First-principles data

Q: What does r2SCAN+U give for CrO₆PaSi (space group #163)?
A: The main component V_zz of the EFG tensor at O is 8.02 ×10²¹ V/m², the EFG asymmetry parameter η at the O site is 0.62, the absolute value of eQV_zz/h at the oxygen nucleus is 4.96 MHz and the highest nuclear quadrupole resonance frequency of oxygen is 1.40 MHz.

Task: estimate the HSE06 result for BiLi₅S₄ (space group #71).
Answer: theoretical smallest direct gap 2.70 eV, theoretical band gap in the presence of spin-orbit coupling 1.88 eV and theoretical E_g^dir (with SOC) 2.19 eV